Calculated properties

* orthorhombic CaC2 (Immm): r2SCAN shortest C–C distance 1.25 Å, shortest Ca–C bond length 2.62 Å
* (110) cubic HfZrRuRh surface (F-43m), 4.6 Å film: HSE06 near-Fermi-level density of states (DOS, window half-width ≈ 0.2 eV) 0.522 states/eV per atom
* Sr4CrMoO8 (C2/m): r²SCAN+U magnitude of the Mo quadrupole coupling constant 2.79 MHz, highest-frequency Mo NQR line 0.775 MHz
* rhombohedral CsAmCl6 (R-3m): r²SCAN+rVV10 shifted to the HSE06 gap static refractive index n(0) 2.07, ε_inf 4.28, RI at 589 nm 2.60, double refraction at long wavelengths 0.049, birefringence (λ = 589 nm) 0.330, E_onset (direct absorption, α = 1/μm) 1.69 eV
* tetragonal CrMoSiO6 (P42nm): r²SCAN + SOC Cr orbital moment for magnetization along the c axis -0.028 Bohr magnetons, Mo orbital moment for magnetization along the c axis -0.041 Bohr magnetons, μ_orb of Cr (spins ∥ a) -0.024 Bohr magnetons, μ_orb of Mo (spins ∥ a) -0.032 Bohr magnetons
* tetragonal Be2SnGeP4 (I-4), Al(Sn): HSE06 charge-state transition level (0/-) referenced to the VBM 0.04 eV, charge-state transition level (0/-) under the CBM 1.59 eV
* ZnMn2Ti3(PO4)6 (R3): HSE06 ΔE_f -2.53 eV/atom
* tetragonal TiMn2Ga5 (I4/mmm): r2SCAN on-site magnetic moment m_Ti -0.10 Bohr magnetons, on-site magnetic moment m_Mn 3.14 Bohr magnetons
* P21/c SrNb2O6(010)/F-43m GaSb(110) interface: r²SCAN+rVV10 interfacial work of separation 0.40 J/m², shortest distance across the interface 1.97 Å, interface dipole potential -0.65 eV
* monoclinic Zn2Ge2AsP3 (C2), conduction-band electrons: HSE06 + SOC S (300 K, doping 1e+18 cm⁻³) -518 uV/K, S (300 K, doping 1e+19 cm⁻³) -323 uV/K, S (300 K, doping 1e+20 cm⁻³) -154 uV/K, S (300 K, doping 1e+21 cm⁻³) -56 uV/K
* monoclinic PuCBr (C2/m): r²SCAN+rVV10 average Pu Bader charge 1.72 e, average C Bader charge -1.07 e, average Br Bader charge -0.65 e
* tetragonal Ba2MgPt3Ga4 (P-4m2): r2SCAN imaginary dielectric function ε_2 (interband only) at 3 eV 7.5, imaginary dielectric function ε_2 (interband only) at 5 eV 5.6